GGA-PBEsol gives a FeRhNi2(100) slab (I4/mmm, no. 139) (slab thickness = 8.9 Å) an E_surf of 2.6 J/m². r²SCAN predicts that zircon-type yttrium orthovanadate has a fixed-lattice el-ph contribution to dE_g/dT at room temperature of -0.57 meV/K, a constant-volume zero-point band-gap renormalisation of -486 meV and an electron-phonon renormalization of the band gap at room temperature (fixed lattice) of -578 meV. HSE06 + SOC predicts that SrSnTe2 (P4/mmm, no. 123) has an electrical conductivity per relaxation time σ/τ of the undoped material at room temperature of 6.2e-05 ×10¹⁸ per Ω m s, an electrical conductivity per relaxation time σ/τ of the undoped material at 600 K of 0.021 ×10¹⁸ per Ω m s and an electrical conductivity per relaxation time σ/τ of the undoped material at 900 K of 0.22 ×10¹⁸ per Ω m s. r²SCAN predicts that Ba3Ge6O9N4 (P3, no. 143) (for T = 300 K) has a median MFP of heat-carrying phonons of 28 nm, a median vg of heat-carrying phonons of 2.4 km s⁻¹ and a median phonon scattering time for heat-carrying modes of 9.6 ps. r²SCAN and r²SCAN+rVV10 gives Ag2CdGeTe2Se2 (C2, no. 5) a high-frequency relative permittivity of 10.4, an ionic part of the relative permittivity of 2.93, a refractive index (RI) of 3.23, an optical birefringence of 0.211, a reflectance R (hν < Eg) of 0.277 and an electronic polarizability volume of 41.3 Å³ per formula unit. r²SCAN gives Mg4Pd2CuAu (R-3m, no. 166) a Fermi-level density of states of 0.34 per eV per atom. r²SCAN with HSE06 band edges predicts that Nd replacing Ca (NdCa) in antiperovskite Ca3BiN (growth conditions most conducive to defect formation) has a defect formation energy E^f for a mid-gap Fermi level of -0.19 eV. r²SCAN gives Sc6Nb12C17 (P-31m, no. 162) an average volume per atom of 12 Å³/atom. r²SCAN gives Ga5Pb (Cmmm, no. 65) an average volume per atom of 21 Å³/atom. GGA-PBEsol gives NaLi2IrH6 (P-3m1, no. 164) a lowest q = 0 optical phonon frequency ν_opt (minus sign if imaginary) of -319.9 1/cm, a mean clamped-ion dielectric constant of 3.171, an orientationally averaged refractive index in the long-wavelength limit of 1.781 and a birefringence n∥ − n⊥ relative to the optic axis of -0.209. HSE predicts that the (100) surface of Ti3Ru4Al (I4/mmm) (8.6 Å film) has a theoretical bandgap energy of 0.0 eV. r²SCAN + SOC predicts that CsBiBeCl6 (P3) has a band gap Eg including spin-orbit coupling (r2SCAN) of 3.38 eV. r²SCAN+U+rVV10 predicts that Y2BiNiO6 (P1) has an E_f of -2.6 eV/atom. DFT-LDA predicts that a neutral vacancy on the Hf sublattice (VHf) (15-fold site) in Hf2RuSi2 (C2/m, no. 12) (30-atom cell, μi = μi(pure element)) (remark: doubtful: it includes the strain energy of another functional's geometry) has an E_form of 4.2 eV. r²SCAN gives PtCuSi (Pnma, no. 62) a Fermi-level density of states of 0.28 per eV per atom. r²SCAN+rVV10 gives RbZr2Se6 (Immm) an average atomic basin volume of rubidium from Bader analysis of 27.6 Å3, an average atomic basin volume of zirconium from Bader analysis of 13.2 Å3 and an average atomic basin volume of selenium from Bader analysis of 28.4 Å3. HSE predicts that Nb2V2CN3 (P3m1, no. 156) has a mean density of states in a window of roughly ±0.2 eV centred on EF of 0.335 states/eV per atom. PBEsol+DMFT gives Ca2MnWO6 (P21/c) a maximum long-time d-shell magnetic moment in the paramagnetic phase of 4.750 μB and a max. d-shell μ_inst of 4.776 μB. r²SCAN predicts that a complex of a vacancy on the Si sublattice and vanadium replacing Si in 4H-silicon carbide (remark: V_Si–v_Si(0) can rearrange into a lower defect; V_Si–v_Si can rearrange into a lower defect) has a transition level ε(0/1-) measured from the VBM of 1.16 eV. HSE gives Rb2Sr3I8 (C2/m, no. 12) a theoretical bandgap energy of 5.0 eV. r²SCAN with HSE06 band edges predicts that S replacing F (SF) in Na4AgF5 (Immm, no. 71) (crystallographic site 2d, (x, y, z) = (0.5, 0, 0.5)) (remark: further charges may be stable) has a number of singly occupied orbitals in the 0 charge state of 1 and a number of singly occupied orbitals in the -1 charge state of 0.00. r²SCAN+rVV10 predicts that Y6Ge2SbTe3 (C2/m, no. 12) has a ratio of absorption cross-section to particle volume for a small sphere suspended in water at wavelengths of 400 to 700 nm of 13 μm²/μm³ and a ratio of absorption cross-section to particle volume for a small sphere suspended in water at wavelengths of 700 to 1350 nm of 3.7 μm²/μm³. PET-MAD-S 1.6 (machine-learned potential) gives ScPd5Sb (P4/mmm, no. 123) (remark: without LO-TO splitting) an ω_max(Γ) of 219 1/cm. r²SCAN+rVV10 with HSE06 band edges gives P63/mmc Pt2B(0001) on a Fm-3m NiO(100) substrate (remark: this method failed a lab check: a barrier's change between two metals on one substrate) an electron Schottky barrier of 2.83 eV and a hole Schottky barrier of 1.80 eV.